crystal	symmetry	system	theory	initial state part of the shift [eV]
LaV3O9	P21/m	La 3d core level, reference: fcc lanthanum, in space group 225	r2SCAN	-2.87
lanthanum oxyorthosilicate	P21/c	La 3d core level, reference: fcc lanthanum, in space group 225	r2SCAN	-3.55